Simulation summary

Q: What does r2SCAN with spin–orbit coupling give for monoclinic Ag₂ZnSnTe₃S (Cm, No. 8) (remark: The undoped crystal's own electrons and holes change the coefficient by 10 μV/K or more up to 10¹⁹ per cm³ at 300 K, up to 10²⁰ at 600 K and up to 10²⁰ at 900 K, and the second set's often at heavier doping and lower temperature too. Those values, of which some even have their sign reversed, hang on the gap, and on giving electrons and holes the same relaxation time. r2SCAN usually makes a gap too narrow. HSE06 gives these bands a gap of 0.39 eV)?
A: The undoped Seebeck coefficient (best conducting, 300 K) is 25 μV/K, the undoped Seebeck coefficient (best conducting, 600 K) is 60 μV/K, the undoped Seebeck coefficient (best conducting, 900 K) is 72 μV/K, the undoped Seebeck coefficient (second, 300 K) is -147 μV/K, the undoped Seebeck coefficient (second, 600 K) is -193 μV/K and the undoped Seebeck coefficient (second, 900 K) is -201 μV/K.

Task: estimate the r2SCAN with spin–orbit coupling result for LaRhC2 (P41) (remark: The undoped crystal's own electrons and holes change the coefficient by 10 μV/K or more up to 10²⁰ per cm³ at 300 K, up to 10²⁰ at 600 K and up to 10²¹ at 900 K, and the second set's often at heavier doping and lower temperature too. Those values hang on the gap, and on giving electrons and holes the same relaxation time. r2SCAN can close a real gap. HSE06 gives these bands a gap of 0.19 eV).
Answer: undoped Seebeck coefficient (300 K) 34 μV/K, undoped Seebeck coefficient (600 K) 28 μV/K and undoped Seebeck coefficient (900 K) 19 μV/K

Q: What does HSE06 with spin–orbit coupling give for orthorhombic hafnium pentatelluride (Cmcm, No. 63)?
A: The undoped Seebeck coefficient (a, 300 K) is -63 μV/K, the undoped Seebeck coefficient (a, 600 K) is -54 μV/K, the undoped Seebeck coefficient (a, 900 K) is -22 μV/K, the undoped Seebeck coefficient (b, 300 K) is -33 μV/K, the undoped Seebeck coefficient (b, 600 K) is -210 μV/K and the undoped Seebeck coefficient (b, 900 K) is -209 μV/K.

Task: estimate the r2SCAN with spin–orbit coupling result for Ag2CuPSe4 (I-4) (remark: The undoped crystal's own electrons and holes change the coefficient by 10 μV/K or more up to 10¹⁸ per cm³ at 600 K and up to 10¹⁹ at 900 K, and the second set's often at heavier doping and lower temperature too. Those values, of which some even have their sign reversed, hang on the gap, and on giving electrons and holes the same relaxation time. r2SCAN usually makes a gap too narrow. HSE06 gives these bands a gap of 1.22 eV).
Answer: undoped Seebeck coefficient (600 K) -334 μV/K and undoped Seebeck coefficient (900 K) -218 μV/K

Q: What does HSE06 with spin–orbit coupling give for rhombohedral V₂Mo₂O₁₁ (R-3m, No. 166)?
A: The undoped Seebeck coefficient (a, 900 K) is -629 μV/K and the undoped Seebeck coefficient (c, 900 K) is -551 μV/K.

Q: What does r2SCAN with spin–orbit coupling give for chalcopyrite CuBSe₂ (I-42d, No. 122)?
A: The undoped Seebeck coefficient (a, 900 K) is -354 μV/K and the undoped Seebeck coefficient (c, 900 K) is -203 μV/K.

Task: estimate the r2SCAN with spin–orbit coupling result for 1T-titanium disulphide (remark: The undoped crystal's own electrons and holes change the coefficient by 10 μV/K or more up to 10¹⁹ per cm³ at 300 K, up to 10²⁰ at 600 K and up to 10²⁰ at 900 K, and the second set's often at heavier doping and lower temperature too. Those values hang on the gap, and on giving electrons and holes the same relaxation time. r2SCAN usually makes a gap too narrow. HSE06 gives these bands a gap of 0.57 eV).
Answer: undoped Seebeck coefficient (a, 300 K) 109 μV/K, undoped Seebeck coefficient (a, 600 K) 55 μV/K, undoped Seebeck coefficient (a, 900 K) 31 μV/K, undoped Seebeck coefficient (c, 300 K) -143 μV/K, undoped Seebeck coefficient (c, 600 K) 140 μV/K and undoped Seebeck coefficient (c, 900 K) 166 μV/K

Task: estimate the r2SCAN with spin–orbit coupling result for monoclinic BaAu₂GeSe₂S₂ (C2, No. 5) (remark: The undoped crystal's own electrons and holes change the coefficient by 10 μV/K or more up to 10¹⁸ per cm³ at 900 K, and the second set's often at heavier doping and lower temperature too. Those values hang on the gap, and on giving electrons and holes the same relaxation time. r2SCAN usually makes a gap too narrow. HSE06 gives these bands a gap of 1.38 eV).
Answer: undoped Seebeck coefficient (600 K) -105 μV/K and undoped Seebeck coefficient (900 K) -66 μV/K

Q: What does HSE06 with spin–orbit coupling give for Ag2SnTe3 (Cmc21)?
A: The undoped Seebeck coefficient (a, 300 K) is -575 μV/K, the undoped Seebeck coefficient (a, 600 K) is -302 μV/K, the undoped Seebeck coefficient (a, 900 K) is -204 μV/K, the undoped Seebeck coefficient (b, 300 K) is -389 μV/K, the undoped Seebeck coefficient (b, 600 K) is -192 μV/K and the undoped Seebeck coefficient (b, 900 K) is -74 μV/K.

Task: estimate the r2SCAN with spin–orbit coupling result for rhombohedral TlTbTe₂ (R-3m, No. 166) (remark: The undoped crystal's own electrons and holes change the coefficient by 10 μV/K or more up to 10¹⁸ per cm³ at 900 K, and the second set's often at heavier doping and lower temperature too. Those values hang on the gap, and on giving electrons and holes the same relaxation time. r2SCAN usually makes a gap too narrow. In the DFT code and without spin-orbit coupling, HSE06 gives these bands a gap of 0.94 eV).
Answer: undoped Seebeck coefficient (a, 600 K) 34 μV/K, undoped Seebeck coefficient (a, 900 K) -5 μV/K, undoped Seebeck coefficient (c, 600 K) 553 μV/K and undoped Seebeck coefficient (c, 900 K) 391 μV/K

Q: What does r2SCAN with spin–orbit coupling give for Ge4Se3S (P-1) (remark: The undoped crystal's own electrons and holes change the coefficient by 10 μV/K or more up to 10¹⁸ per cm³ at 900 K, and the second set's often at heavier doping and lower temperature too. Those values hang on the gap, and on giving electrons and holes the same relaxation time. r2SCAN usually makes a gap too narrow. HSE06 gives these bands a gap of 1.43 eV)?
A: The undoped Seebeck coefficient (best conducting, 600 K) is -686 μV/K, the undoped Seebeck coefficient (best conducting, 900 K) is -475 μV/K, the undoped Seebeck coefficient (second, 600 K) is -413 μV/K, the undoped Seebeck coefficient (second, 900 K) is -329 μV/K, the undoped Seebeck coefficient (third, 600 K) is -205 μV/K and the undoped Seebeck coefficient (third, 900 K) is -80 μV/K.

Task: estimate the r2SCAN with spin–orbit coupling result for monoclinic rhodium monosilicide (P2₁/c, No. 14) (remark: The undoped crystal's own electrons and holes change the coefficient by 10 μV/K or more up to 10²⁰ per cm³ at 300 K, up to 10²¹ at 600 K and up to 10²¹ at 900 K, and the second set's often at heavier doping and lower temperature too. Those values, of which some even have their sign reversed, hang on the overlap, and on giving electrons and holes the same relaxation time. HSE06 gives these bands no gap).
Answer: undoped Seebeck coefficient (best conducting, 300 K) -8 μV/K, undoped Seebeck coefficient (best conducting, 600 K) -21 μV/K, undoped Seebeck coefficient (best conducting, 900 K) -32 μV/K, undoped Seebeck coefficient (second, 300 K) -19 μV/K, undoped Seebeck coefficient (second, 600 K) -34 μV/K and undoped Seebeck coefficient (second, 900 K) 15 μV/K

Task: estimate the r2SCAN with spin–orbit coupling result for orthorhombic YNbPd₂Sn₂ (Pmn2₁, No. 31) (remark: The undoped crystal's own electrons and holes change the coefficient by 10 μV/K or more up to 10¹⁹ per cm³ at 600 K and up to 10²⁰ at 900 K, and the second set's often at heavier doping and lower temperature too. Those values, of which some even have their sign reversed, hang on the gap, and on giving electrons and holes the same relaxation time. HSE06 gives these bands a gap of 0.54 eV).
Answer: undoped Seebeck coefficient (300 K) -99 μV/K, undoped Seebeck coefficient (600 K) -97 μV/K and undoped Seebeck coefficient (900 K) -79 μV/K

Task: estimate the HSE06 with spin–orbit coupling result for tetragonal Zr₂Pd₂AlBi (I-42d, No. 122).
Answer: undoped Seebeck coefficient (600 K) -302 μV/K and undoped Seebeck coefficient (900 K) -238 μV/K

Q: What does r2SCAN with spin–orbit coupling give for triclinic ZnGa₂Te₂S₂ (P1, No. 1)?
A: The undoped Seebeck coefficient (900 K) is -523 μV/K.

Task: estimate the HSE06 with spin–orbit coupling result for 3R-silver indium oxide.
Answer: undoped Seebeck coefficient (900 K) -483 μV/K

Q: What does HSE06 with spin–orbit coupling give for tetragonal SrTe₂ (I4/mcm, No. 140)?
A: The undoped Seebeck coefficient (600 K) is -10 μV/K and the undoped Seebeck coefficient (900 K) is -19 μV/K.

Q: What does HSE06 with spin–orbit coupling give for Janus SnSeS (P3m1)?
A: The undoped Seebeck coefficient (a, 900 K) is -504 μV/K and the undoped Seebeck coefficient (c, 900 K) is -567 μV/K.

Task: estimate the r2SCAN with spin–orbit coupling result for orthorhombic SrAu₂SnSe₄ (I222, No. 23) (remark: The undoped crystal's own electrons and holes change the coefficient by 10 μV/K or more up to 10¹⁸ per cm³ at 900 K, and the second set's often at heavier doping and lower temperature too. Those values hang on the gap, and on giving electrons and holes the same relaxation time. r2SCAN usually makes a gap too narrow. HSE06 gives these bands a gap of 1.28 eV).
Answer: undoped Seebeck coefficient (a, 600 K) -580 μV/K, undoped Seebeck coefficient (a, 900 K) -289 μV/K, undoped Seebeck coefficient (b, 600 K) 38 μV/K, undoped Seebeck coefficient (b, 900 K) 153 μV/K, undoped Seebeck coefficient (c, 600 K) 382 μV/K and undoped Seebeck coefficient (c, 900 K) 341 μV/K

Task: estimate the r2SCAN with spin–orbit coupling result for trigonal SrAl₂Ge₂ (P-3m1, No. 164) (remark: The undoped crystal's own electrons and holes change the coefficient by 10 μV/K or more up to 10²⁰ per cm³ at 300 K, up to 10²⁰ at 600 K and up to 10²⁰ at 900 K, and the second set's often at heavier doping and lower temperature too. Those values, of which some even have their sign reversed, hang on the overlap, and on giving electrons and holes the same relaxation time. r2SCAN can close a real gap. HSE06 gives these bands no gap).
Answer: undoped Seebeck coefficient (300 K) -55 μV/K, undoped Seebeck coefficient (600 K) -71 μV/K and undoped Seebeck coefficient (900 K) -78 μV/K

Task: estimate the r2SCAN with spin–orbit coupling result for rhombohedral Ba₂AuN (R-3m, No. 166) (remark: The undoped crystal's own electrons and holes change the coefficient by 10 μV/K or more up to 10¹⁸ per cm³ at 600 K and up to 10¹⁹ at 900 K, and the second set's often at heavier doping and lower temperature too. Those values, of which some even have their sign reversed, hang on the gap, and on giving electrons and holes the same relaxation time. r2SCAN usually makes a gap too narrow. HSE06 gives these bands a gap of 0.93 eV).
Answer: undoped Seebeck coefficient (a, 600 K) -271 μV/K, undoped Seebeck coefficient (a, 900 K) -211 μV/K, undoped Seebeck coefficient (c, 600 K) -120 μV/K and undoped Seebeck coefficient (c, 900 K) -96 μV/K

Task: estimate the HSE06 with spin–orbit coupling result for hexagonal Al₃BC (P6₃/mmc, No. 194).
Answer: undoped Seebeck coefficient (600 K) -301 μV/K and undoped Seebeck coefficient (900 K) -204 μV/K

Q: What does r2SCAN with spin–orbit coupling give for tetragonal BaCdSbF (P4/nmm, No. 129) (remark: The undoped crystal's own electrons and holes change the coefficient by 10 μV/K or more up to 10¹⁹ per cm³ at 600 K and up to 10¹⁹ at 900 K, and the second set's often at heavier doping and lower temperature too. Those values, of which some even have their sign reversed, hang on the gap, and on giving electrons and holes the same relaxation time. r2SCAN usually makes a gap too narrow. HSE06 gives these bands a gap of 0.65 eV)?
A: The undoped Seebeck coefficient (a, 300 K) is -226 μV/K, the undoped Seebeck coefficient (a, 600 K) is -159 μV/K, the undoped Seebeck coefficient (a, 900 K) is -123 μV/K, the undoped Seebeck coefficient (c, 300 K) is -695 μV/K, the undoped Seebeck coefficient (c, 600 K) is -385 μV/K and the undoped Seebeck coefficient (c, 900 K) is -260 μV/K.

Q: What does r2SCAN with spin–orbit coupling give for γ′-GaSe (R-3m)?
A: The undoped Seebeck coefficient (900 K) is -226 μV/K.

Task: estimate the r2SCAN with spin–orbit coupling result for tetragonal ZrCuSiAs (P4/nmm, No. 129) (remark: The undoped crystal's own electrons and holes change the coefficient by 10 μV/K or more up to 10²¹ per cm³ at 300 K, up to 10²¹ at 600 K and up to 10²¹ at 900 K, and the second set's often at heavier doping and lower temperature too. Those values, of which some even have their sign reversed, hang on the overlap, and on giving electrons and holes the same relaxation time. r2SCAN can close a real gap. HSE06 gives these bands no gap).
Answer: undoped Seebeck coefficient (a, 600 K) -16 μV/K, undoped Seebeck coefficient (a, 900 K) -20 μV/K and undoped Seebeck coefficient (c, 300 K) -1 μV/K

Q: What does HSE06 with spin–orbit coupling give for D022 niobium trialuminide (I4/mmm, No. 139)?
A: The undoped Seebeck coefficient (a, 300 K) is 2 μV/K, the undoped Seebeck coefficient (a, 600 K) is 20 μV/K, the undoped Seebeck coefficient (a, 900 K) is 31 μV/K, the undoped Seebeck coefficient (c, 300 K) is -23 μV/K, the undoped Seebeck coefficient (c, 600 K) is -14 μV/K and the undoped Seebeck coefficient (c, 900 K) is -9 μV/K.

Task: estimate the r2SCAN with spin–orbit coupling result for tetragonal Hg₂CdZnS₄ (I-42m, No. 121) (remark: The undoped crystal's own electrons and holes change the coefficient by 10 μV/K or more up to 10¹⁸ per cm³ at 900 K, and the second set's often at heavier doping and lower temperature too. Those values hang on the gap, and on giving electrons and holes the same relaxation time. r2SCAN usually makes a gap too narrow. HSE06 gives these bands a gap of 1.38 eV).
Answer: undoped Seebeck coefficient (600 K) -454 μV/K and undoped Seebeck coefficient (900 K) -286 μV/K

Task: estimate the r2SCAN with spin–orbit coupling result for monoclinic Ba₂ScTaS₆ (P2₁/c, No. 14) (remark: The undoped crystal's own electrons and holes change the coefficient by 10 μV/K or more up to 10¹⁹ per cm³ at 900 K, and the second set's often at heavier doping and lower temperature too. Those values, of which some even have their sign reversed, hang on the gap, and on giving electrons and holes the same relaxation time. r2SCAN usually makes a gap too narrow. HSE06 gives these bands a gap of 1.47 eV).
Answer: undoped Seebeck coefficient (600 K) -608 μV/K and undoped Seebeck coefficient (900 K) -443 μV/K

Task: estimate the HSE06 with spin–orbit coupling result for tetragonal MgHgSi₂As₄ (I-4, No. 82).
Answer: undoped Seebeck coefficient (a, 900 K) -616 μV/K and undoped Seebeck coefficient (c, 900 K) -328 μV/K

Q: What does r2SCAN with spin–orbit coupling give for monoclinic Zn₂Ge₂AsP₃ (C2, No. 5)?
A: The undoped Seebeck coefficient (900 K) is -68 μV/K.

Q: What does HSE06 with spin–orbit coupling give for trigonal BaSn₂ (P-3m1, No. 164)?
A: The undoped Seebeck coefficient (a, 300 K) is 65 μV/K, the undoped Seebeck coefficient (a, 600 K) is 25 μV/K, the undoped Seebeck coefficient (a, 900 K) is -8 μV/K, the undoped Seebeck coefficient (c, 300 K) is 77 μV/K, the undoped Seebeck coefficient (c, 600 K) is 55 μV/K and the undoped Seebeck coefficient (c, 900 K) is 40 μV/K.

Task: estimate the r2SCAN with spin–orbit coupling result for D024 HfPt₃ (P6₃/mmc, No. 194) (remark: The undoped crystal's own electrons and holes change the coefficient by 10 μV/K or more up to 10²⁰ per cm³ at 300 K, up to 10²¹ at 600 K and up to 10²¹ at 900 K, and the second set's often at heavier doping and lower temperature too. Those values, of which some even have their sign reversed, hang on the overlap, and on giving electrons and holes the same relaxation time. HSE06 gives these bands no gap).
Answer: undoped Seebeck coefficient (a, 300 K) 8 μV/K, undoped Seebeck coefficient (a, 600 K) 18 μV/K, undoped Seebeck coefficient (a, 900 K) 39 μV/K, undoped Seebeck coefficient (c, 300 K) -23 μV/K, undoped Seebeck coefficient (c, 600 K) -40 μV/K and undoped Seebeck coefficient (c, 900 K) -43 μV/K